Formula & Space group & Theory & Remark & Unit cell volume (24 atoms) [Å³] & Volume per atom [Å³] \\
\hline
Ag$_{3}$KCs$_{2}$C$_{6}$ & C2/m, no. 12 & PBEsol & doubtful: it relaxed to a cell whose proportions differ from the given one's by over 8% & 662.4 & 27.60 \\